DFT results

Y3Mg3Co (space group Fd-3m) by r2SCAN meta-GGA -> optical absorption per unit volume of a small spherical particle in water between 400 and 700 nm 23 μm²/μm³, optical absorption per unit volume of a small spherical particle in water between 700 and 1350 nm 5.4 μm²/μm³